O vacancy in BaSr2(AsO4)2 (R-3m) (site 18h at 0.16 0.84 0.56) was studied in DD-RSH-CAM (remark: further charges may be stable; The perfect crystal gains by a distortion that a defect or a carrier set off in another calculation, so it is probably unstable at 0 K, and these numbers are for the undistorted form), where its (2+/0) level relative to the valence band maximum equals 4.08 eV and its (2+/0) level's depth below the conduction band minimum equals 4.08 eV.